Computed values

1. C26H32B2N2P2 (P-1): r2SCAN+rVV10 average electron effective mass 4.00 m_e